monoclinic As1 Ba2 Bi1 Ge1 (P2₁/m) was studied in r2SCAN+rVV10, where its reflectance at 450 nm equals 35 %, its reflectance at 550 nm equals 33 %, its reflectance at 633 nm equals 34 % and its reflectance at 650 nm equals 34 %.

hexagonal P1 W1 (P-6m2) was studied in r²SCAN, where its closest W–P contact distance equals 2.46 Å.

K2SrOsO5 (Immm) was studied in r²SCAN, where its separation of the two highest valence bands in the VBM spin channel equals 0.00 eV.

Within r²SCAN, tetragonal Au1 Co2 Hf5 (I4/mcm) is found to have an interband contribution to ε2 at 3 eV of 15 and an interband contribution to ε2 at 5 eV of 9.2.

Within r²SCAN, monoclinic Ba8 Ga1 Ge2 (C2/m) is found to have a bulk modulus K of 17 GPa.

hexagonal Ba3 Gd1 O9 Re2 (P6₃/mmc) (absolute temperature 300 K) was studied in r²SCAN, where its frequency ω at which the normalized cumulative κL of 100 nm grains reaches 50% equals 56 1/cm and its frequency ω at which the normalized cumulative κL of 100 nm grains reaches 90% equals 258 1/cm.

the hexagonal Au1 Si1 Th1 (10-10) surface (P-6m2) (top layer Th, then Si) was studied in r²SCAN, where its E_vac − EF equals 2.67 eV.

Within r²SCAN, orthorhombic Ga1 Ni4 Sc1 (Cmmm) is found to have a closest Ni–Ga contact distance of 2.37 Å, a shortest Ni–Ni distance of 2.40 Å and a closest Sc–Ni contact distance of 2.69 Å.